crystal & space group & theory & result \\
\hline
orthorhombic In4Y3 & #71 & r2SCAN meta-GGA & plasma frequency 3.75 eV; rms Fermi velocity 5.33 ×10⁵ m/s; resistivity times mean free path 19.8 ×10⁻¹⁶ Ω m²; lowest plasma frequency 2.70 eV; highest plasma frequency 4.87 eV; resistivity times mean free path along best axis 13.0 ×10⁻¹⁶ Ω m² \\
monoclinic Cu2PtPd8 & #12 & r2SCAN meta-GGA & plasma frequency 4.30 eV; rms Fermi velocity 2.91 ×10⁵ m/s; resistivity times mean free path 10.2 ×10⁻¹⁶ Ω m²; lowest plasma frequency 4.09 eV; highest plasma frequency 4.53 eV; resistivity times mean free path along best axis 9.16 ×10⁻¹⁶ Ω m² \\
tetragonal Ga2Zr5Si & #140 & r2SCAN meta-GGA & plasma frequency 2.38 eV; rms Fermi velocity 2.30 ×10⁵ m/s; resistivity times mean free path 24.0 ×10⁻¹⁶ Ω m²; lowest plasma frequency 2.37 eV; highest plasma frequency 2.38 eV; resistivity times mean free path along best axis 23.5 ×10⁻¹⁶ Ω m² \\
C14 Laves phase Tc2Er & - & r2SCAN meta-GGA & plasma frequency 4.06 eV; rms Fermi velocity 3.05 ×10⁵ m/s; resistivity times mean free path 11.0 ×10⁻¹⁶ Ω m²; lowest plasma frequency 3.87 eV; highest plasma frequency 4.15 eV; resistivity times mean free path along best axis 10.8 ×10⁻¹⁶ Ω m² \\
cubic Bi3Sc4 & #220 & r2SCAN+rVV10 & plasma frequency 1.15 eV; rms Fermi velocity 1.99 ×10⁵ m/s; resistivity times mean free path 78.4 ×10⁻¹⁶ Ω m²; spin polarisation of current 100 % \\
La4Mg5Co2 & P2/m & r2SCAN meta-GGA & plasma frequency 2.94 eV; rms Fermi velocity 3.41 ×10⁵ m/s; resistivity times mean free path 21.0 ×10⁻¹⁶ Ω m²; lowest plasma frequency 2.56 eV; highest plasma frequency 3.41 eV; resistivity times mean free path along best axis 16.5 ×10⁻¹⁶ Ω m² \\
orthorhombic Rh6MoMg5 & #71 & r2SCAN meta-GGA & plasma frequency 3.89 eV; rms Fermi velocity 4.86 ×10⁵ m/s; resistivity times mean free path 16.6 ×10⁻¹⁶ Ω m²; lowest plasma frequency 3.26 eV; highest plasma frequency 4.25 eV; resistivity times mean free path along best axis 13.4 ×10⁻¹⁶ Ω m² \\
hexagonal zinc & #194 & r2SCAN meta-GGA & plasma frequency 8.52 eV; rms Fermi velocity 14.6 ×10⁵ m/s; resistivity times mean free path 10.3 ×10⁻¹⁶ Ω m²; lowest plasma frequency 8.12 eV; highest plasma frequency 9.27 eV; resistivity times mean free path along best axis 9.62 ×10⁻¹⁶ Ω m² \\
rhombohedral Bi8AuPd3 & #148 & r2SCAN+rVV10 & plasma frequency 3.91 eV; rms Fermi velocity 6.14 ×10⁵ m/s; resistivity times mean free path 21.0 ×10⁻¹⁶ Ω m²; lowest plasma frequency 3.89 eV; highest plasma frequency 3.95 eV; resistivity times mean free path along best axis 21.0 ×10⁻¹⁶ Ω m² \\
Sc3I7Br & P3m1 & r2SCAN+rVV10 & plasma frequency 1.32 eV; rms Fermi velocity 2.48 ×10⁵ m/s; resistivity times mean free path 71.5 ×10⁻¹⁶ Ω m²; lowest plasma frequency 0.11 eV; highest plasma frequency 1.62 eV; resistivity times mean free path along best axis 47.8 ×10⁻¹⁶ Ω m² \\
monoclinic Au4Ag5Pd2 & #10 & r2SCAN meta-GGA & plasma frequency 5.92 eV; rms Fermi velocity 8.89 ×10⁵ m/s; resistivity times mean free path 12.8 ×10⁻¹⁶ Ω m²; lowest plasma frequency 4.40 eV; highest plasma frequency 7.69 eV; resistivity times mean free path along best axis 7.49 ×10⁻¹⁶ Ω m² \\
tetragonal In6CuLa & #123 & r2SCAN meta-GGA & plasma frequency 4.16 eV; rms Fermi velocity 7.56 ×10⁵ m/s; resistivity times mean free path 23.2 ×10⁻¹⁶ Ω m²; lowest plasma frequency 3.37 eV; highest plasma frequency 4.51 eV; resistivity times mean free path along best axis 20.3 ×10⁻¹⁶ Ω m² \\
monoclinic MnSc2Si2 & #12 & r2SCAN meta-GGA & plasma frequency 1.08 eV; rms Fermi velocity 1.53 ×10⁵ m/s; resistivity times mean free path 76.2 ×10⁻¹⁶ Ω m²; lowest plasma frequency 1.00 eV; highest plasma frequency 1.16 eV; resistivity times mean free path along best axis 62.1 ×10⁻¹⁶ Ω m² \\
tetragonal Al2Ga2Y & #139 & r2SCAN meta-GGA & plasma frequency 5.73 eV; rms Fermi velocity 7.65 ×10⁵ m/s; resistivity times mean free path 12.3 ×10⁻¹⁶ Ω m²; lowest plasma frequency 5.33 eV; highest plasma frequency 6.46 eV; resistivity times mean free path along best axis 9.98 ×10⁻¹⁶ Ω m² \\
ScAgSb2 & P4/nmm & r2SCAN meta-GGA & plasma frequency 4.53 eV; rms Fermi velocity 7.75 ×10⁵ m/s; resistivity times mean free path 21.6 ×10⁻¹⁶ Ω m²; lowest plasma frequency 2.42 eV; highest plasma frequency 5.27 eV; resistivity times mean free path along best axis 16.7 ×10⁻¹⁶ Ω m² \\
NiZn2Al & P63/mmc & r2SCAN meta-GGA & plasma frequency 6.53 eV; rms Fermi velocity 9.82 ×10⁵ m/s; resistivity times mean free path 11.6 ×10⁻¹⁶ Ω m²; lowest plasma frequency 5.62 eV; highest plasma frequency 6.95 eV; resistivity times mean free path along best axis 10.6 ×10⁻¹⁶ Ω m² \\
orthorhombic Sn5Ir3Ba2 & #72 & r2SCAN meta-GGA & plasma frequency 2.48 eV; rms Fermi velocity 3.58 ×10⁵ m/s; resistivity times mean free path 30.5 ×10⁻¹⁶ Ω m²; lowest plasma frequency 2.22 eV; highest plasma frequency 2.72 eV; resistivity times mean free path along best axis 26.8 ×10⁻¹⁶ Ω m² \\
orthorhombic VIrNiS4 & #74 & r2SCAN meta-GGA & plasma frequency 1.94 eV; rms Fermi velocity 2.11 ×10⁵ m/s; resistivity times mean free path 29.9 ×10⁻¹⁶ Ω m²; lowest plasma frequency 1.86 eV; highest plasma frequency 2.04 eV; resistivity times mean free path along best axis 28.5 ×10⁻¹⁶ Ω m² \\
Nb3Ru4Sn & Pmma & r2SCAN meta-GGA & plasma frequency 2.88 eV; rms Fermi velocity 2.46 ×10⁵ m/s; resistivity times mean free path 16.2 ×10⁻¹⁶ Ω m²; lowest plasma frequency 2.68 eV; highest plasma frequency 3.02 eV; resistivity times mean free path along best axis 15.5 ×10⁻¹⁶ Ω m² \\
monoclinic PuTh2S3 & #12 & r2SCAN meta-GGA & plasma frequency 2.16 eV; rms Fermi velocity 2.52 ×10⁵ m/s; resistivity times mean free path 29.0 ×10⁻¹⁶ Ω m²; lowest plasma frequency 1.85 eV; highest plasma frequency 2.30 eV; resistivity times mean free path along best axis 25.6 ×10⁻¹⁶ Ω m² \\
orthorhombic Al3Ag5 & #25 & r2SCAN meta-GGA & plasma frequency 7.19 eV; rms Fermi velocity 10.4 ×10⁵ m/s; resistivity times mean free path 10.3 ×10⁻¹⁶ Ω m²; lowest plasma frequency 6.57 eV; highest plasma frequency 7.85 eV; resistivity times mean free path along best axis 8.99 ×10⁻¹⁶ Ω m² \\
tetragonal In8Ni3Mg4 & #115 & r2SCAN meta-GGA & plasma frequency 5.81 eV; rms Fermi velocity 7.61 ×10⁵ m/s; resistivity times mean free path 12.4 ×10⁻¹⁶ Ω m²; lowest plasma frequency 4.84 eV; highest plasma frequency 6.23 eV; resistivity times mean free path along best axis 11.0 ×10⁻¹⁶ Ω m² \\
monoclinic Au2Cu2Mn & #12 & r2SCAN meta-GGA & plasma frequency 6.86 eV; rms Fermi velocity 9.39 ×10⁵ m/s; resistivity times mean free path 10.4 ×10⁻¹⁶ Ω m²; lowest plasma frequency 6.68 eV; highest plasma frequency 7.12 eV; resistivity times mean free path along best axis 9.68 ×10⁻¹⁶ Ω m² \\
monoclinic IrNi2La6 & #14 & r2SCAN meta-GGA & plasma frequency 1.85 eV; rms Fermi velocity 2.09 ×10⁵ m/s; resistivity times mean free path 32.8 ×10⁻¹⁶ Ω m²; lowest plasma frequency 1.68 eV; highest plasma frequency 2.00 eV; resistivity times mean free path along best axis 28.2 ×10⁻¹⁶ Ω m² \\
orthorhombic Sn4Rh2EuCa & #38 & r2SCAN meta-GGA & plasma frequency 3.20 eV; rms Fermi velocity 4.39 ×10⁵ m/s; resistivity times mean free path 22.6 ×10⁻¹⁶ Ω m²; lowest plasma frequency 2.84 eV; highest plasma frequency 3.52 eV; resistivity times mean free path along best axis 19.5 ×10⁻¹⁶ Ω m² \\
tetragonal ZrAsP & #129 & r2SCAN meta-GGA & plasma frequency 5.03 eV; rms Fermi velocity 7.04 ×10⁵ m/s; resistivity times mean free path 15.3 ×10⁻¹⁶ Ω m²; lowest plasma frequency 2.11 eV; highest plasma frequency 5.98 eV; resistivity times mean free path along best axis 11.0 ×10⁻¹⁶ Ω m² \\
PrFeGe3 & I4mm & r2SCAN meta-GGA & plasma frequency 3.19 eV; rms Fermi velocity 4.99 ×10⁵ m/s; resistivity times mean free path 26.5 ×10⁻¹⁶ Ω m²; lowest plasma frequency 3.17 eV; highest plasma frequency 3.22 eV; resistivity times mean free path along best axis 23.8 ×10⁻¹⁶ Ω m² \\
tetragonal Zn5La4Sr & #123 & r2SCAN meta-GGA & plasma frequency 3.54 eV; rms Fermi velocity 4.10 ×10⁵ m/s; resistivity times mean free path 18.6 ×10⁻¹⁶ Ω m²; lowest plasma frequency 2.94 eV; highest plasma frequency 3.81 eV; resistivity times mean free path along best axis 15.9 ×10⁻¹⁶ Ω m² \\
monoclinic Ag4Ca2F9 & #15 & r2SCAN meta-GGA & plasma frequency 0.50 eV; rms Fermi velocity 0.59 ×10⁵ m/s; resistivity times mean free path 125 ×10⁻¹⁶ Ω m²; lowest plasma frequency 0.30 eV; highest plasma frequency 0.68 eV; resistivity times mean free path along best axis 69.6 ×10⁻¹⁶ Ω m² \\
SrZrP2 & R3m & r2SCAN meta-GGA & plasma frequency 1.45 eV; rms Fermi velocity 3.99 ×10⁵ m/s; resistivity times mean free path 99.5 ×10⁻¹⁶ Ω m²; lowest plasma frequency 0.87 eV; highest plasma frequency 1.66 eV; resistivity times mean free path along best axis 78.3 ×10⁻¹⁶ Ω m² \\
tetragonal ordered Ta2.5Nb0.5Ir & #115 & r2SCAN meta-GGA & plasma frequency 3.86 eV; rms Fermi velocity 5.49 ×10⁵ m/s; resistivity times mean free path 18.5 ×10⁻¹⁶ Ω m² \\
cubic Pd3Te & #225 & r2SCAN meta-GGA & plasma frequency 5.91 eV; rms Fermi velocity 7.43 ×10⁵ m/s; resistivity times mean free path 10.6 ×10⁻¹⁶ Ω m² \\